{"compound": "olivine-type Mg2GeS4", "method": "DD-r²SCANH with spin-orbit coupling", "excess of the least direct gap over the band gap by DD-r2SCANH [eV]": 0.13}
{"compound": "SnWO4", "space_group": "#52", "method": "DD-r²SCANH with spin-orbit coupling", "excess of the least direct gap over the band gap by DD-r2SCANH [eV]": 0.01}